Simulation summary

- TmAcW2N6 (C2/c): DFT-r2SCAN energy offset between the first and second valence bands 0.25 eV
- Rb5InI6 (C2/m): r2SCAN+rVV10 energy offset between the first and second valence bands 0.92 eV
- ordered Cs0.4Li0.6I (C2/m): r2SCAN+rVV10 energy offset between the first and second valence bands 0.14 eV
- C3H8N2O (P2_1/c): r2SCAN+rVV10 energy offset between the first and second valence bands 0.00 eV